Computed values

Task: estimate the r2SCAN+rVV10 result for KPt2Pb in R-3m.
Answer: volume of the conventional unit cell (hexagonal axes) 328.9 Å³ and number of atoms in the cell 12

Task: estimate the r²SCAN result for TiRuAs in P-62m.
Answer: volume of the conventional unit cell 134.1 Å³, number of atoms in the cell 9 and volume per atom 14.90 Å³

Q: What does PET-MAD-S 1.6 (machine-learned potential) give for LiPb in P-6m2?
A: The volume of the conventional unit cell (Z = 1) is 46.58 Å³ and the volume per atom is 23.29 Å³.

Task: estimate the SevenNet-l3i5 (machine-learned potential) result for Cr2Co3Ir3 in Fmmm.
Answer: volume of the conventional unit cell 397.3 Å³ and number of atoms in the cell 32

Task: estimate the r²SCAN result for Zr3Hf3GeSi2 in P-62m.
Answer: volume of the conventional unit cell 175.1 Å³ and number of atoms in the cell 9

Q: What does r2SCAN+rVV10 give for TmWO3(PO4) in P2_1?
A: The volume of the conventional unit cell (40 atoms) is 504.4 Å³.

Task: estimate the GGA-PBE result for Ag2FeSnS4 in I-42m.
Answer: volume of the conventional unit cell 370.6 Å³, number of formula units Z 2 and volume per atom 23.16 Å³

Task: estimate the GGA-PBEsol result for HgZnS2 in R3m.
Answer: volume of the conventional unit cell (hexagonal axes) 531.2 Å³, number of formula units Z 6 and volume per atom 22.13 Å³